With r²SCAN, we obtain for a CdTc electrode on amorphous HfO₂ (remark: a learned potential made the glass) a Φ_m,vac (separated metal slab) of 3.913 eV and an unrelaxed work of separation of 0.732 J/m². Calculations on a crystalline Ag₃Ni electrode on amorphous Al₂O₃, with 4.5 interfacial O atoms per nm² with r²SCAN (remark: a learned potential made the glass) yield a Φ_m,vac (separated metal slab) of 5.387 eV and an unrelaxed work of separation of 2.396 J/m². With r²SCAN, we obtain for crystalline Zr on amorphous HfSiO4 with 7 O/nm² between them (remark: a learned potential made the glass) a Φ_m,vac (separated metal slab) of 3.534 eV and an unrelaxed work of separation of 1.882 J/m². With r²SCAN, we obtain for an AlPb electrode on amorphous ZrO₂ (remark: a learned potential made the glass) a Φ_m,vac (separated metal slab) of 4.039 eV and an unrelaxed work of separation of 1.137 J/m². With r²SCAN, we obtain for an In₃Ni electrode on amorphous ZrO₂ (remark: a learned potential made the glass) a Φ_m,vac (separated metal slab) of 4.031 eV and an unrelaxed work of separation of 0.475 J/m². With r²SCAN, we obtain for a crystalline WAlN₂ electrode on amorphous ZrO₂, with 7 interfacial O atoms per nm² (remark: a learned potential made the glass) a Φ_m,vac (separated metal slab) of 6.083 eV. Calculations on Bi3Cu on amorphous HfO2 with r²SCAN (remark: a learned potential made the glass) yield a Φ_m,vac (separated metal slab) of 4.08 eV and an unrelaxed work of separation of 0.210 J/m².